Computed values

Calculations on Sr2MnO4 [I4/mmm] with r2SCAN+U and PBEsol+U yield a high-frequency relative permittivity of 6.31, an ε<sub>ion</sub> of 16.7, a RI of 2.51, a Δn of 0.276, a sub-bandgap reflectance of 0.185 and an optical polarizability of 13.7 Å³ per formula unit.

Calculations on rhombohedral ordered Mg<sub>0.6</sub>Zn<sub>0.4</sub>Se<sub>0.2</sub>Te<sub>0.8</sub> [R3m] with r2SCAN (remark: without LO-TO splitting) yield a top zone-centre optical mode of 317 cm⁻¹.

With HSE06, we obtain for Gd2S3-type Y2O3 [Pnma] (-3% uniaxial strain along [010], other dimensions held) a mean NN distance of 2.235 angstrom, a shortest O nearest-neighbour distance of 2.190 angstrom and a distance from O to its farthest first-shell neighbor of 2.700 angstrom.

Calculations on CaAs2O6 [P63/mcm] with HSE06 yield a computed band gap of 5.65 eV.

With r2SCAN+rVV10, we obtain for tetragonal Ba<sub>2</sub>RhCuN [P4/mmm] a G of 29.8 GPa, a modulus of elasticity of 77.3 GPa, a Poisson's ratio ν of 0.30, a crystallographic density D<sub>x</sub> of 6.25 g/cm3, a modulus of hydrostatic compression of 58.7 GPa and a universal anisotropy factor A<sub>U</sub> of 2.9.

With r2SCAN, we obtain for Cs4BaF6 [R-3c] a distance between the nearest barium and fluorine atoms of 2.56 angstrom and a distance between the nearest cesium and fluorine atoms of 2.96 angstrom.

With r2SCAN+U shifted to the HSE06 gap, we obtain for ScInMo2O8 [P-3m1] a threshold energy for direct absorption of 1 per micrometer of 3.77 eV, a computed offset of the absorption onset above the band gap of 0.04 eV, a threshold energy for direct absorption of 10 per micrometer of 4.16 eV, an α<sub>dir</sub>(589 nm) of 0.00 per μm and an ideal solar cell efficiency η (thickness L = 0.5 μm, direct absorption) of 0.3 %.

With HSE06, we obtain for Si on O's site in amorphous LaAlO3 (remark: this method missed its lab check; a learned potential made the glass) a SD of vertical charge transition level from E<sub>VBM</sub> across defect sites (q: +1 → +2) of 0.65 eV, a SD of vertical charge transition level from E<sub>VBM</sub> across defect sites (q: 0 → +1) of 0.24 eV, a SD of vertical charge transition level from E<sub>VBM</sub> across defect sites (q: -1 → 0) of 1.02 eV, a SD of vertical charge transition level from E<sub>VBM</sub> across defect sites (q: -1 → -2) of 0.78 eV and a SD of vertical charge transition level from E<sub>VBM</sub> across defect sites (q: -2 → -1) of 0.63 eV.

With dielectric-dependent PBE0, we obtain for the amorphous P<sub>0.9</sub>Pr<sub>0.1</sub>O<sub>2.4</sub>/GaN interface (remark: a learned potential made the glass; 4f levels left out) a computed E<sub>g</sub>,ins of 9.456 eV.

Calculations on orthorhombic MnFe<sub>3</sub>P<sub>2</sub> [Pmc2<sub>1</sub>] with r2SCAN yield a maximum ρλ over the transport axes of 26.9 ×10⁻¹⁶ Ω m² and a spin polarization of the current of -25 %.

Calculations on rhombohedral Tl<sub>2</sub>Ca<sub>3</sub>I<sub>8</sub> [R-3m] with r2SCAN+rVV10 yield a crystallographic density D<sub>x</sub> of 4.49 g/cm3, a decomposition energy (negative if stable) of 32 meV per atom and a crystal binding energy relative to isolated atoms of 3.22 eV/atom.

Calculations on rhombohedral Sr<sub>6</sub>ScCr(BO<sub>3</sub>)<sub>6</sub> [R-3] with r2SCAN+U yield a specific heat c<sub>v</sub> at 298 K of 0.549 J/g·K.

Calculations on rhombohedral Sn<sub>3</sub>TeS<sub>8</sub> [R-3m] with r2SCAN+rVV10 yield a volume of 23.7 A^3/atom.

With r2SCAN+rVV10 with HSE06 band edges, we obtain for SrMg<sub>2</sub>Bi<sub>2</sub>(0001) with a RbHoS<sub>2</sub>(0001) overlayer (remark: 4f levels left out) a band offset CBM(RbHoS<sub>2</sub>) − CBM(SrMg<sub>2</sub>Bi<sub>2</sub>) of 2.86 eV.

Calculations on Cl on the O site (Cl<sub>O</sub>) in monoclinic ordered In<sub>1.75</sub>Ga<sub>0.25</sub>O<sub>3</sub> [C2/c] (at (0.13, 0.37, 0.04), Wyckoff 8f) with HSE06 yield a charge-state transition level (1+/0) referenced to the VBM of 2.63 eV and a charge-state transition level (1+/0) under the CBM of 0.02 eV.

With r2SCAN with HSE06 band edges, we obtain for a Si antisite on the C site (Si<sub>C</sub>) in β-silicon carbide a 0–0 transition energy for electron capture starting from charge state +1 of 1.65 eV, a lattice relaxation energy for electron capture by the +1 charge state of 0.28 eV, an average phonon energy for electron capture in charge state +1 of 87 meV, a lower bound on the Huang–Rhys factor S for electron capture in charge state +1 of 3.2, a classical electron capture barrier ΔE<sub>b</sub> (initial charge +1) of 1.70 eV and a free-to-bound emission peak (radiative electron capture, initial q = +1) of 1.37 eV.